Simulation summary

Compound; Symmetry; Functional; MCA constant [MJ/m³]; Magnetocrystalline anisotropy energy [meV per magnetic atom]
V4Cr3Ga; P4/mmm; r2SCAN+SOC; 0.045; 0.0042